Task: estimate the DFT (LDA) result for CuAlTe2 (R-3m).
Answer: volume of the unit cell (hexagonal axes, Z = 3) 253.0 Å³ and volume per atom 21.09 Å³

Q: What does hybrid DFT (HSE06) give for RuCu3Al4 (P4/mmm)?
A: The volume of the unit cell is 105.3 Å³, the number of formula units Z is 1 and the volume per atom is 13.16 Å³.

Task: estimate the MS-B86bl result for HfSn3S8 (P2, no. 3).
Answer: unit cell volume (Z = 1) 272.1 Å³ and volume per atom 22.68 Å³

Task: estimate the DFT (r2SCAN) result for Fe4Ni4Rh5 (I4/m).
Answer: unit cell volume 325.8 Å³ and number of atoms in the cell 26

Task: estimate the DFT (PBE) result for Mg4PdO6 (R-3c, no. 167).
Answer: cell volume V (hexagonal axes, 66 atoms) 736.2 Å³

Q: What does SevenNet-l3i5 (machine-learned potential) give for Ca2CdZnS4 (P4/mmm, no. 123)?
A: The unit cell volume is 170.8 Å³ and the number of formula units Z is 1.

Q: What does DFT (r2SCAN) give for TiIn (P-6m2) (remark: doubtful)?
A: The volume of the conventional unit cell (Z = 1) is 40.24 Å³ and the volume per atom is 20.12 Å³.

Task: estimate the DFT (r2SCAN) result for SrMg2F6 (P-31m, no. 162).
Answer: cell volume (9 atoms) 122.6 Å³ and volume per atom 13.62 Å³